Simulation summary

Formula; Space group; Theory; Density ρ [g/cm³]; Atomization energy per atom [eV atom⁻¹]; experiment
magnesium boron nitride (Mg₃BN₃); Cmcm; DFT (r2SCAN); 2.97; 4.60; Mg3BN3 (hexagonal, Mg3BN3(I), low-pressure phase, P63/mmc): density 2.4 g/cm³ (calculated from lattice parameters)